Computed values

Crystal  Theory  Remark  Barrier height Φ_Bn [eV]  Barrier height Φ_Bp [eV]
Pnma TiB(001)/Fd-3m CoCr2O4(100) interface  r2SCAN+rVV10 with HSE06 band edges  this method failed a lab check: a barrier's change between two metals on one substrate  1.27  2.59